[r2SCAN] Ga₂In₃Mg₂ in P-1, no. 2: energy above the convex hull = 69 meV per atom, cohesive energy = 2.38 eV/atom, density of states at the Fermi level = 0.31 per eV per atom, band-structure Sommerfeld coefficient γ_band = 5.18 mJ/(mol K²), theoretical density = 5.61 g/cm^3
[r²SCAN+rVV10] C glass (density 2.8 g/cm³) (remark: a learned potential made the glass): vibrational entropy at 300 K = 0.533 k_B per atom, zero-point energy = 167 meV per atom